Ag2MgSiS4 in I-42m was studied in r2SCAN shifted to the HSE06 gap, where its refractive index at 589 nm (across c) equals 2.35 and its refractive index at 589 nm (along c) equals 2.46.

Within r2SCAN+rVV10 shifted to the HSE06 gap, SrPb2Br6 in C2/m is found to have a refractive index at 589 nm (at 44° from a) of 2.11, a refractive index at 589 nm (at 42° from c) of 2.15 and a refractive index at 589 nm (along b) of 2.16.

Within r2SCAN+rVV10 shifted to the HSE06 gap, RbLaMgBr6 in P-31c is found to have a refractive index at 589 nm (across c) of 1.77 and a refractive index at 589 nm (along c) of 1.73.

AgMn(SeO4)2 in P-1 was studied in r2SCAN shifted to the HSE06 gap, where its refractive index at 589 nm (at 53° from b) equals 1.89, its refractive index at 589 nm (at 16° from a) equals 1.98 and its refractive index at 589 nm (at 29° from c) equals 2.00.